Computed values

| formula | space group | functional | formation energy per atom [eV per atom] |
|---|---|---|---|
| CaBe2AsP | P2/m, #10 | r2SCAN | -0.81 |